Calculated properties

Within r2SCAN+rVV10, the 121Sb Mössbauer parameters of rhombohedral SrZrSb2 (R3m, no. 160) is found to have a ⟨δ⟩ relative to InSb of 1.08 mm/s.
The 121Sb Mössbauer spectrum of MgRh6Sb4 (P-6m2) was studied in r2SCAN meta-GGA, where its ⟨δ⟩ relative to InSb equals 2.09 mm/s.
The 121Sb Mössbauer spectrum of FeSb3(PO4)4 (Pm) was studied in r2SCAN meta-GGA, where its ⟨δ⟩ relative to InSb equals -8.39 mm/s.